Calculated properties

compound	symmetry	theory	unit cell volume [Å³]	number of atoms in the cell
triclinic CuVO₃	P1̄, triclinic	r²SCAN+U	228.8	20